TlDySe<sub>2</sub> [R-3m]; r²SCAN+rVV10; Pugh ratio (K/G) 1.70; longitudinal wave velocity 3.29 km/s; shear sound velocity 1.89 km/s; average sound velocity 2.10 km/s; θ<sub>Debye</sub> 205 K; minimal lattice thermal conductivity (k<sub>min</sub>) 0.42 W/m·K